We ran phonons alone in r²SCAN, at 300 K on ThMgCd4 [P6/mmm] and found that its electron λ_mfp (300 K, r2SCAN) is 7.3 nm. When PbRe4O12 [Im-3m] is calculated with phonons alone in r²SCAN, at 300 K, the electron λ_mfp (300 K, r2SCAN) is 17.4 nm. We ran phonons alone in r²SCAN, at 300 K on Tb2Au2In [P4/mbm] and found that its electron λ_mfp (300 K, r2SCAN) is 3.9 nm. We ran phonons alone in r²SCAN, at 300 K on ScHfN2 [I4_1/amd] and found that its electron λ_mfp (300 K, r2SCAN) is 9.6 nm. When ScHfOs2 [Fm-3m] is calculated with phonons alone in r²SCAN, at 300 K, the electron λ_mfp (300 K, r2SCAN) is 20.3 nm.